K2CuF2Br2 [C2/m] by r2SCAN (remark: another spin order may be lower) -> magnetic moment 1.00 μB/formula unit